| Compound | Symmetry | Theory | Remark | Result |
|---|---|---|---|---|
| FeZrCa₂O₆ | Fm-3m, No. 225 | DFT-PBE | doubtful | unit cell volume (Z = 4) 479.4 Å³ |
| CrCs₂F₅ | P4/mmm, No. 123 | DFT-HSE06 | - | unit cell volume (8 atoms) 177.2 Å³ |
| BaPd4Si12 | Im-3 | DFT-r2SCAN | - | unit cell volume (Z = 2) 601.1 Å³ |
| AgSrP | P6₃/mmc, No. 194 | DFT-r2SCAN | - | unit cell volume 139.9 Å³; number of atoms in the cell 6; volume per atom 23.32 Å³ |
| molybdenum diarsenide (MoAs₂) | Cmc2₁, No. 36 | PET-OMat-S (machine-learned potential) | - | unit cell volume (Z = 4) 207.0 Å³; volume per atom 17.25 Å³ |
| LiCs₂SbCl₆ | P4/mmm, No. 123 | MACE-MPA-0 (machine-learned potential) | - | unit cell volume 315.5 Å³; number of atoms in the cell 10 |
| SnV₂CdO₆ | R3, No. 146 | PET-OMat-S (machine-learned potential) | - | unit cell volume (hexagonal axes) 387.7 Å³; number of atoms in the cell 30; volume per atom 12.92 Å³ |
| alpha-VSr₂O₄ | - | DFT-r2SCAN | - | unit cell volume (Z = 2) 183.8 Å³ |
| Cs3NiBr5 | I4/mcm | DFT-PBE | - | unit cell volume (Z = 4) 1505 Å³ |
| Cs2HfI6 | Fm-3m | DFT-PBE | - | unit cell volume (Z = 4) 1731 Å³ |
| Mn₂SrAs₂ | P-3m1, No. 164 | r2SCAN+rVV10 | - | unit cell volume 114.4 Å³; number of atoms in the cell 5 |
| CuPt₆Ni₂Ti₃ | P4/mmm, No. 123 | DFT-r2SCAN | - | unit cell volume (12 atoms) 168.4 Å³ |
| Ga₂Pt₂Sc | P2₁/m, No. 11 | DFT-r2SCAN | - | unit cell volume 174.0 Å³; number of atoms in the cell 10; volume per atom 17.40 Å³ |
| La₅Si₃ | I4/mcm, No. 140 | MACE-MPA-0 (machine-learned potential) | - | unit cell volume 887.6 Å³; number of formula units Z 4 |
| platinous sulfide (PtS) | P4₂/mmc, No. 131 | rSCAN | - | unit cell volume (Z = 2) 74.76 Å³; volume per atom 18.69 Å³ |
| Pd₄Ru₄Sb₃As | P-43m, No. 215 | MS-B86bl | - | unit cell volume (12 atoms) 212.2 Å³ |
| zinc metavanadate (ZnV₂O₆) | C2, No. 5 | PET-OMat-S (machine-learned potential) | doubtful: the cell's symmetry or starting geometry may have kept it from a lower structure | unit cell volume (18 atoms) 262.7 Å³ |
| Co₆WNb | Pmm2, No. 25 | DFT-r2SCAN | doubtful | unit cell volume (8 atoms) 95.03 Å³ |
| InGaAl2P2As2 | Cm | PET-OMat-S+D3(BJ) (machine-learned potential) | - | unit cell volume 363.9 Å³; number of atoms in the cell 16 |
| SiGe₃C₄ | Amm2, No. 38 | DFT-r2SCAN | - | unit cell volume 193.0 Å³; number of formula units Z 2; volume per atom 12.06 Å³ |
| niobium(IV) oxide (NbO₂) | I4₁/amd, No. 141 | DFT (LDA) | - | unit cell volume (12 atoms) 136.8 Å³; volume per atom 11.40 Å³ |
| magnesium telluride (MgTe) | P-3m1, No. 164 | rev-vdW-DF2 | - | unit cell volume 132.6 Å³; number of atoms in the cell 4 |
| Ti2NbN3 | Immm | MACE-MPA-0 (machine-learned potential) | - | unit cell volume 119.7 Å³; number of atoms in the cell 12 |
| Co₂BaGe₂ | I4/mmm, No. 139 | DFT-r2SCAN | - | unit cell volume (10 atoms) 195.8 Å³; volume per atom 19.58 Å³ |
| VCoNi | Cmcm | DFT-r2SCAN | - | unit cell volume (Z = 4) 136.0 Å³ |
| η-Sn₄Au | Ccce, No. 68 | DFT-PBEsol | - | unit cell volume 497.8 Å³; number of atoms in the cell 20 |
| BeCaAs₂ | I4/mmm, No. 139 | DFT-r2SCAN | - | unit cell volume (16 atoms) 304.8 Å³ |
| iron(III) arsenate (FeAsO₄) | I4₁md, No. 109 | r2SCAN+rVV10 | - | unit cell volume (Z = 4) 233.3 Å³ |
| α-aluminum trifluoride | R-3c, No. 167 | DFT-PBE | - | unit cell volume (hexagonal axes) 278.6 Å³; number of atoms in the cell 24 |
| α-cristobalite germanium oxide | - | SevenNet-0 (machine-learned potential) | - | unit cell volume 189.0 Å³; number of formula units Z 4; volume per atom 15.75 Å³ |
| Ti₅HfN₅ | C2/m, No. 12 | DFT-r2SCAN | - | unit cell volume 236.9 Å³; number of atoms in the cell 22 |
| PbSnIn₂Au₈Sb₄ | Cmmm, No. 65 | DFT-PBEsol | - | unit cell volume 729.6 Å³; number of atoms in the cell 32; volume per atom 22.80 Å³ |